Calculated properties

[DFT (PBEsol)] Ge5Si2C (P3m1), +1.5% strain along [11-20], no Poisson relaxation: min. optical phonon freq. at Γ (imag. as negative) = 57.54 cm-1
[HSE06 hybrid DFT] CaCuO2 (C2/m): net magnetic moment μ = 0.00 μB/atom
[r2SCAN meta-GGA] LaRuZn3 (P2_1/m): ⟨q_Bader⟩(La) = 1.27 e, ⟨q_Bader⟩(Ru) = -0.85 e, ⟨q_Bader⟩(Zn) = -0.14 e
[r²SCAN+rVV10] ordered GaTe0.25Se0.75 (P6_3mc): density-of-states mass of conduction electrons = 0.15 m_e, electron effective density of states (Nc) at 300 K = 1.4e+18 per cm³, energy separation to the next conduction band = 0.17 eV, hole effective mass = 0.39 m_e, hole density-of-states effective mass = 0.74 m_e, 300 K effective density of valence-band states NV = 1.6e+19 per cm³
[r²SCAN with HSE06 band edges] Mg2SnSiP4 (I-4), Ni on Sn's site, in the growth that favours it most: formation energy with the Fermi level at midgap = 2.52 eV
[HSE06 hybrid DFT] CsZn2TlSb2 (P-3m1): computed bandgap = 0.69 eV
[r2SCAN meta-GGA] Ni2RhPt5 (Pbam): ρλ product along the least favorable axis = 7.85 ×10⁻¹⁶ Ω m², transport spin polarisation = 22 %
[HSE06 hybrid DFT] YSc3(BO3)4 (R32), (11-23) surface, ending in half a plane of O over half a plane of Sc, B, 2 O, 2 O (out of 3 O), half a plane of B, Sc, 2 O, 2 O and B, from the bulk band edges: surface electron affinity χ = 1.31 eV